Task: estimate the r²SCAN result for Ba$_{8}$SnW$_{16}$O$_{51}$(TeO$_{3}$)$_{7}$ [Cm].
Answer: enthalpy of formation -2.30 eV/atom

Task: estimate the r²SCAN result for Cu$_{2}$SnSe$_{2}$S [Cc].
Answer: enthalpy of formation -0.36 eV/atom

Task: estimate the r²SCAN result for Sr$_{3}$AlGe$_{3}$ [C2/m].
Answer: ε$_{2}$^inter(3 eV) 16 and ε$_{2}$^inter(5 eV) 6.1

Task: estimate the r2SCANh result for BeCd$_{2}$Zn$_{2}$Se$_{5}$ [Imm2].
Answer: computed band gap E$_{g}$ 2.19 eV

Task: estimate the HSE result for a vacant oxygen site paired with nitrogen at the oxygen position in hexagonal La$_{2}$O$_{3}$ (remark: the host may rearrange around N_O–v_O(+8); N_O–v_O(+8) may not be converged; a level of N_O–v_O may be missing; shallow levels aren't counted).
Answer: max. stable charge state 8 e

Task: estimate the PBEsol with spin–orbit coupling result for ThRh$_{2}$B$_{2}$C [I4/mmm].
Answer: plasma frequency 4.3 eV, root-mean-square Fermi velocity 0.68 ×10⁶ m/s, logarithmic moment ω$_{ln}$ of the Eliashberg function 23 meV, α²F(ω)/ω-weighted RMS phonon energy 41 meV, EPC constant λ × second moment of the phonon energy ⟨ω²⟩ 410 meV² and energy below which phonons contribute 50% of the EPC constant λ 19 meV

Q: What does r²SCAN give for LaNbSn2 [Pmmm]?
A: The computed band gap E$_{g}$ is 0.00 eV.

Task: estimate the r²SCAN result for ScZrSe$_{2}$ [Imm2].
Answer: Zr NQCC (absolute value) 13.2 MHz and highest nuclear quadrupole resonance frequency of zirconium 3.94 MHz

Q: What does r²SCAN give for Th$_{2}$OsInPb [P2$_{1}$/m]?
A: The absorption cross section per particle volume (C$_{abs}$/V) for a small sphere immersed in water, 400 to 700 nm is 14 μm²/μm³ and the absorption cross section per particle volume (C$_{abs}$/V) for a small sphere immersed in water, 700 to 1350 nm is 4.0 μm²/μm³.

Q: What does r2SCAN+rVV10 give for C12H16Cl3N8Ru [C2/c]?
A: The 1s-projected electron count per H site in the occupied bands is 0.6, the H 1s-band center vs. VBM (occupied states) is -8.11 eV, the 3p-projected electron count per Cl site in the occupied bands is 5.6 and the Cl 3p-band center vs. VBM (occupied states) is -2.71 eV.

Task: estimate the r2SCAN+rVV10 result for K$_{3}$Pu$_{2}$SbTe$_{6}$ [C2/m].
Answer: Sb 5s-band center vs. VBM (occupied states) -8.41 eV, 5p-projected electron count per Sb site in the occupied bands 2.5, 5s-projected electron count per Te site in the occupied bands 1.7, Te 5s-band center vs. VBM (occupied states) -10.36 eV, 5p-projected electron count per Te site in the occupied bands 4.6 and Te 5p-band center vs. VBM (occupied states) -1.83 eV

Q: What does r²SCAN give for Hf$_{3}$RuGa$_{3}$ [Cmcm]?
A: The L* is 76, the a* value is 3, the CIELAB b* is 6 and the chroma (C*$_{ab}$) is 7.

Task: estimate the HSE result for PdO$_{2}$ [P-3m1].
Answer: computed band gap E$_{g}$ 2.43 eV

Q: What does r2SCAN+U give for BiCrO$_{3}$ [Pnma] (calculated at 300 K)?
A: The phononic part of the thermal conductivity for heat flow along the crystallographic a axis is 1.9 W/(m·K), the κ$_{ph}$ ∥ b is 1.8 W/(m·K) and the phonon thermal conductivity parallel to c is 1.7 W/(m·K).

Q: What does r2SCAN+U give for betaII-Li$_{2}$MnSiO$_{4}$?
A: The upper bound on the polarization switching barrier is 160 meV per atom, the upper bound on the polar well depth is 160 meV per atom and the nonpolar reference energy per atom above the polar state is 160 meV per atom.

Task: estimate the r2SCAN with HSE06 band edges result for a bismuth-on-oxygen antisite in Y$_{3}$BiO$_{3}$ [C2/m] (Wyckoff 4i, at 0.06 0 0.19 in direct coordinates) (remark: further charges may be stable).
Answer: (0/−1) acceptor level above the valence band 0.01 eV and (0/−1) acceptor level below the conduction band 0.70 eV